According to DFT (LDA), ScRh<sub>2</sub>In (space group Fm-3m) has a cell volume V (16 atoms) of 250.4 Å³.